Computed values

compound & space group & system & theory & remark & result & experimental value \\
\hline
Cu2ZnGeSe2S2 & Pmn21 & F on Se's site & HSE06 hybrid DFT & - & trap level Et − Ev (+1/−1) 0.91 eV; trap depth Ec − Et (+1/−1) 0.54 eV & - \\
half-Heusler TiPtGe & F-43m & Ti vacancy & HSE06 hybrid DFT & - & trap level Et − Ev (−1/−2) 0.59 eV; trap depth Ec − Et (−1/−2) 1.04 eV; trap level Et − Ev (−2/−3) 0.72 eV; trap depth Ec − Et (−2/−3) 0.91 eV; trap level Et − Ev (−3/−4) 0.79 eV; trap depth Ec − Et (−3/−4) 0.83 eV & - \\
Ba5Si2N6 & P2_12_12_1 & antisite N on the Si sublattice (N(Si)), 4a (0.19, 0.38, 0.15) & DD-RSH-CAM & - & trap level Et − Ev (+1/−1) 1.62 eV; trap depth Ec − Et (+1/−1) 1.22 eV; trap level Et − Ev (−1/−3) 2.61 eV; trap depth Ec − Et (−1/−3) 0.22 eV & - \\
Er2Ge2O7 & P4_12_12 & vacant Er site (Va(Er)) & HSE06 hybrid DFT & 4f levels left out & trap level Et − Ev (−1/−3) 2.50 eV; trap depth Ec − Et (−1/−3) 3.27 eV & - \\
Ag2GaAlTe4 & I-4 & Te vacancy & DD-RSH-CAM & - & trap level Et − Ev (+2/0) 0.49 eV; trap depth Ec − Et (+2/0) 1.48 eV; trap level Et − Ev (0/−1) 1.01 eV; trap depth Ec − Et (0/−1) 0.96 eV; trap level Et − Ev (−1/−2) 1.32 eV; trap depth Ec − Et (−1/−2) 0.65 eV & - \\
ZnSc2S4 & Fd-3m & Zn on S's site & DD-RSH-CAM & - & trap level Et − Ev (+2/+1) 1.96 eV; trap depth Ec − Et (+2/+1) 0.07 eV; trap level Et − Ev (+1/0) 2.01 eV; trap depth Ec − Et (+1/0) 0.02 eV & - \\
ordered Mg0.5Hg0.5Te & I-42d & vacant Hg site (Va(Hg)) & HSE06 hybrid DFT & further charges may be stable & trap level Et − Ev (+2/0) 0.42 eV; trap depth Ec − Et (+2/0) 1.21 eV; trap level Et − Ev (0/−2) 0.59 eV; trap depth Ec − Et (0/−2) 1.04 eV & - \\
zinc-blende CdTe & F-43m & In on Cd's site & r²SCAN+rVV10 with HSE06 band edges & - & trap level Et − Ev (+1/0) 1.56 eV; trap depth Ec − Et (+1/0) 0.01 eV & CdTe (F-43m): defect level below the conduction band = 14.5 meV (for In, donor), defect level below the conduction band = 14 meV (for In, donor, Cd site) \\
B1 AlN & - & Be atom occupying an Al lattice site (Be(Al)) & r²SCAN with HSE06 band edges & further charges may be stable & trap level Et − Ev (0/−1) 0.31 eV; trap depth Ec − Et (0/−1) 5.75 eV & - \\
ceria (CeO2) & - & N atom occupying an O lattice site (N(O)) & r²SCAN with HSE06 band edges & - & trap level Et − Ev (+3/+2) 1.26 eV; trap depth Ec − Et (+3/+2) 2.25 eV & - \\
AsP5 & Cm & C atom occupying a P lattice site (C(P)), 2a (0.6, 0, 0.7) & r²SCAN+rVV10 with HSE06 band edges & - & trap level Et − Ev (0/−1) 0.05 eV; trap depth Ec − Et (0/−1) 0.72 eV & - \\
ordered Hf0.5Zr0.5O2 & Pc & Ti–Sc defect pair (Ti(Hf)–Sc(Hf)), ordered mixed crystal & HSE06 hybrid DFT & - & trap level Et − Ev (0/−1) 0.77 eV; trap depth Ec − Et (0/−1) 4.81 eV; trap level Et − Ev (−1/−2) 3.90 eV; trap depth Ec − Et (−1/−2) 1.69 eV; trap level Et − Ev (−2/−3) 5.22 eV; trap depth Ec − Et (−2/−3) 0.36 eV & - \\
LiGeBO4 & I-4 & vacant B site (Va(B)) & r²SCAN with HSE06 band edges & further charges may be stable & trap level Et − Ev (−2/−3) 4.32 eV; trap depth Ec − Et (−2/−3) 2.46 eV & - \\
zircon-type YAsO4 & I4_1/amd & Mg atom occupying an Y lattice site (Mg(Y)) & HSE06 hybrid DFT & further charges may be stable & trap level Et − Ev (0/−1) 0.87 eV; trap depth Ec − Et (0/−1) 5.24 eV & - \\
Ag2HgSnTe2S2 & C2 & La atom occupying a Hg lattice site (La(Hg)) & r²SCAN+rVV10 with HSE06 band edges & - & trap level Et − Ev (+1/0) 0.65 eV; trap depth Ec − Et (+1/0) 0.01 eV & - \\
zinc-blende GaP & F-43m & O on P's site next to Zn on Ga's site & HSE06 hybrid DFT & - & trap level Et − Ev (0/−2) 1.97 eV; trap depth Ec − Et (0/−2) 0.27 eV & - \\
BaZnAsF & P4/nmm & Zn on Ba's site & HSE06 hybrid DFT & - & trap level Et − Ev (0/−1) 0.87 eV; trap depth Ec − Et (0/−1) 0.14 eV; trap level Et − Ev (−1/−2) 0.99 eV; trap depth Ec − Et (−1/−2) 0.02 eV & - \\
amorphous MgAl2O4 & - & interstitial H, mean over sites & HSE06 hybrid DFT & this method failed its lab check; a learned potential made the glass & trap level Et − Ev (+1/0) 5.13 eV; trap depth Ec − Et (+1/0) 0.04 eV; trap level Et − Ev (0/−1) 2.47 eV; trap depth Ec − Et (0/−1) 2.70 eV; trap level Et − Ev (+1/−1) 3.80 eV; trap depth Ec − Et (+1/−1) 1.37 eV & - \\
Li4WO5 & P-1 & S on O's site, site 2i at 0.17 0.81 0.57 & HSE06 hybrid DFT & - & trap level Et − Ev (+4/0) 2.18 eV; trap depth Ec − Et (+4/0) 2.88 eV & - \\
bixbyite Sc2O3 & - & vacancy–F defect pair (Va(O)–F(O)) & HSE06 hybrid DFT & - & trap level Et − Ev (+3/+2) 3.23 eV; trap depth Ec − Et (+3/+2) 2.47 eV; trap level Et − Ev (+2/+1) 3.98 eV; trap depth Ec − Et (+2/+1) 1.72 eV; trap level Et − Ev (+1/0) 5.07 eV; trap depth Ec − Et (+1/0) 0.63 eV & - \\
Lu5GaS9 & P-1 & Mg atom occupying a Ga lattice site (Mg(Ga)) & r²SCAN with HSE06 band edges & - & trap level Et − Ev (+3/0) 0.32 eV; trap depth Ec − Et (+3/0) 2.43 eV; trap level Et − Ev (0/−1) 0.64 eV; trap depth Ec − Et (0/−1) 2.12 eV & - \\
KInBr3 & P-3 & Se atom occupying a Br lattice site (Se(Br)), on the 6g position, fractional coordinates 0.09, 0.39, 0.12 & r²SCAN+rVV10 with HSE06 band edges & - & trap level Et − Ev (+3/+2) 0.28 eV; trap depth Ec − Et (+3/+2) 3.05 eV; trap level Et − Ev (+2/+1) 0.53 eV; trap depth Ec − Et (+2/+1) 2.79 eV; trap level Et − Ev (0/−1) 1.80 eV; trap depth Ec − Et (0/−1) 1.52 eV & - \\
β-Ga2O3 & - & N–Be defect pair (N(O)–Be(Ga)) & HSE06 hybrid DFT & Be_Ga–N_O(+6) has rearranged away from the named sites; the host may rearrange around Be_Ga–N_O(+6); Be_Ga–N_O(+6) may not be converged; Be_Ga–N_O(+4) has rearranged away from the named sites; Be_Ga–N_O(+4) may not be converged; the host may rearrange around Be_Ga–N_O(+4) & trap level Et − Ev (+6/+4) 0.51 eV; trap depth Ec − Et (+6/+4) 3.67 eV & - \\
Lu4Hf3O12 & P-1 & antisite Hf on the Lu sublattice (Hf(Lu)), 2i site at (0.39, 0.7, 0.87) & DD-RSH-CAM & - & trap level Et − Ev (+1/−1) 6.36 eV; trap depth Ec − Et (+1/−1) 1.08 eV & - \\